DFT results

crystal, space group, case, method, remark, result
HP-Bi2O3, P31c, holes, HSE06 + spin-orbit coupling, -, Seebeck coefficient α for a doping density of 1e+18/cm³ at 900 K 763 μV K⁻¹; Seebeck coefficient α for a doping density of 1e+19/cm³ at 900 K 565 μV K⁻¹; Seebeck coefficient α for a doping density of 1e+20/cm³ at 900 K 367 μV K⁻¹; Seebeck coefficient α for a doping density of 1e+21/cm³ at 900 K 173 μV K⁻¹
B10CaH4Li4O20, No. 30, "H-site vacancy, 4c site (0.32, 0.12, 0.36)", DD-RSH-CAM, further charges may be stable, transition level ε(0/-) measured down from the CBM 5.21 eV
CsRbGeOSeS, C2/m, -, r2SCAN+rVV10, -, energy above the convex hull 21 meV per atom; cohesive energy 3.78 eV per atom; crystal density 3.76 g/cc
S4TaTc, No. 6, -, r2SCAN+rVV10, -, mean Bader basin volume V_Bader of Ta 11.8 Å³; mean Bader basin volume V_Bader of Tc 13.3 Å³; mean Bader basin volume V_Bader of S 21.2 Å³
RhRuF6, P312, -, r2SCAN meta-GGA, -, shortest Ru–F bond length 1.99 Å; shortest Rh–F bond length 2.00 Å
AlGaY2, No. 123, -, DFT-LDA, -, electronic density of states near the Fermi level (within about 0.2 eV) 0.355 states/eV per atom; Fermi velocity averaged over the Fermi surface 4.808 10⁵ m/s
O8Sr2Zr3, No. 12, -, r2SCAN meta-GGA, without LO-TO splitting, top zone-centre optical mode 646 cm-1
Cs2GeI2Cl4, I4/mmm, -, r2SCAN+rVV10, -, "electron DOS effective mass 0.45 mₑ; effective density of states in the conduction band at 300 K 7.5e+18 cm⁻³; splitting between the lowest and second-lowest conduction bands 4.31 eV; effective mass of holes 1.4 mₑ; m*_DOS,h 3.1 mₑ; hole effective density of states (Nv) at 300 K 1.4e+20 cm⁻³"